1. LiSr₂Pt₄Si₃ (space group P4̄m2, no. 115): r²SCAN Pt 5d orbital occupancy per atom 9.1, occupied Pt 5d band centre relative to EF -3.84 eV, Si 3p orbital occupancy per atom 3.1, occupied Si 3p band centre relative to EF -3.74 eV
2. LaY₃Ru (space group P1̄, no. 2): r²SCAN La 5d orbital occupancy per atom 2.4, occupied La 5d band centre relative to EF -1.44 eV, La 4f orbital occupancy per atom 0.2, occupied La 4f band centre relative to EF -1.61 eV, Y 4d orbital occupancy per atom 1.9, occupied Y 4d band centre relative to EF -1.33 eV
3. La4IrSn3 (space group Pmm2): r²SCAN La 5d orbital occupancy per atom 2.1, occupied La 5d band centre relative to EF -1.81 eV, La 4f orbital occupancy per atom 0.2, occupied La 4f band centre relative to EF -1.52 eV, Ir 5d orbital occupancy per atom 8.1, occupied Ir 5d band centre relative to EF -2.40 eV
4. Ni₇GaAs₂Te₂ (space group I4/mmm, no. 139): r²SCAN As 4s orbital occupancy per atom 1.7, occupied As 4s band centre relative to EF -11.54 eV, As 4p orbital occupancy per atom 3.7, occupied As 4p band centre relative to EF -3.83 eV, Te 5s orbital occupancy per atom 1.9, occupied Te 5s band centre relative to EF -12.03 eV
5. BaCaMnF₇ (space group P2₁/c, no. 14): r2SCAN+U Ba 5p orbital occupancy per atom 6.0, barium 5p band centre (filled states only, valence band top at zero) -10.02 eV, Mn 3d orbital occupancy per atom 4.8, manganese 3d band centre (filled states only, valence band top at zero) -3.60 eV, F 2p orbital occupancy per atom 5.7, fluorine 2p band centre (filled states only, valence band top at zero) -3.22 eV
6. CeRh₃B (space group Pm3̄m, no. 221): r²SCAN B 2p orbital occupancy per atom 2.4, occupied B 2p band centre relative to EF -4.65 eV
7. SbNS₂Cl₆ (space group Immm, no. 71): r2SCAN+rVV10 Sb 5s orbital occupancy per atom 1.3, antimony 5s band centre (filled states only, valence band top at zero) -10.34 eV, Sb 5p orbital occupancy per atom 1.4, antimony 5p band centre (filled states only, valence band top at zero) -4.12 eV, N 2p orbital occupancy per atom 3.0, nitrogen 2p band centre (filled states only, valence band top at zero) -5.84 eV
8. Ca₂LaGa₄ (space group Immm, no. 71): r²SCAN La 5d orbital occupancy per atom 2.0, occupied La 5d band centre relative to EF -1.78 eV, La 4f orbital occupancy per atom 0.1, occupied La 4f band centre relative to EF -1.31 eV, Ga 4s orbital occupancy per atom 1.2, occupied Ga 4s band centre relative to EF -6.17 eV
9. K4Ca(CN2)3 (space group Im-3m): r²SCAN K 3p orbital occupancy per atom 6.0, potassium 3p band centre (filled states only, valence band top at zero) -12.60 eV, C 2p orbital occupancy per atom 2.0, carbon 2p band centre (filled states only, valence band top at zero) -4.36 eV, N 2p orbital occupancy per atom 4.1, nitrogen 2p band centre (filled states only, valence band top at zero) -2.67 eV
10. Ag₄In₃ (space group I4/mmm, no. 139): r²SCAN Ag 4d orbital occupancy per atom 9.8, occupied Ag 4d band centre relative to EF -5.20 eV, In 5s orbital occupancy per atom 1.3, occupied In 5s band centre relative to EF -5.42 eV, In 5p orbital occupancy per atom 2.2, occupied In 5p band centre relative to EF -3.52 eV
11. C₁₁H₁₂Cl₃NO₃ (space group P1̄, no. 2): r2SCAN+rVV10 N 2p orbital occupancy per atom 3.8, nitrogen 2p band centre (filled states only, valence band top at zero) -4.98 eV, Cl 3p orbital occupancy per atom 5.0, chlorine 3p band centre (filled states only, valence band top at zero) -2.98 eV
12. CoRhAsO6 (space group P-31c): r2SCAN+U Co 3d orbital occupancy per atom 7.1, occupied Co 3d band centre relative to EF -3.14 eV, Rh 4d orbital occupancy per atom 6.8, occupied Rh 4d band centre relative to EF -3.64 eV, As 4s orbital occupancy per atom 0.7, occupied As 4s band centre relative to EF -9.88 eV
13. C₁₀H₁₃N₃O₃ (space group P1̄, no. 2): r2SCAN+rVV10 C 2p orbital occupancy per atom 2.7, carbon 2p band centre (filled states only, valence band top at zero) -5.61 eV, H 1s orbital occupancy per atom 0.6, hydrogen 1s band centre (filled states only, valence band top at zero) -6.20 eV, O 2p orbital occupancy per atom 4.5, oxygen 2p band centre (filled states only, valence band top at zero) -3.84 eV
14. In₉Ga₂Sn (space group P4/mmm, no. 123): r²SCAN In 5s orbital occupancy per atom 1.3, occupied In 5s band centre relative to EF -4.56 eV, In 5p orbital occupancy per atom 1.7, occupied In 5p band centre relative to EF -3.86 eV, Ga 4s orbital occupancy per atom 1.4, occupied Ga 4s band centre relative to EF -4.92 eV
15. Ba3Ga4O9 (space group P-1): r²SCAN O 2p orbital occupancy per atom 5.1, oxygen 2p band centre (filled states only, valence band top at zero) -1.54 eV
16. NaGeTeO5 (space group C2/c): r²SCAN Ge 4s orbital occupancy per atom 0.5, occupied Ge 4s band centre relative to EF -9.33 eV, Ge 4p orbital occupancy per atom 1.0, occupied Ge 4p band centre relative to EF -6.26 eV, Te 5s orbital occupancy per atom 1.2, occupied Te 5s band centre relative to EF -9.82 eV